Simulation summary

ZrZn3 (P63/mmc), (0001) surface, 4.3 Å film
functional: LDA
theoretical VBM–CBM gap: 0.0 eV

RbLiHfO$_3$ (C2/c, #15)
functional: HSE06
theoretical VBM–CBM gap: 5.9 eV

Ir$_2$Co$_2$PdAl$_5$ (C2/m, #12)
functional: PBEsol
theoretical VBM–CBM gap: 0.0 eV

YCuSnS3 (P21/m)
functional: DD-RSH-CAM+SOC
theoretical VBM–CBM gap: 2.2 eV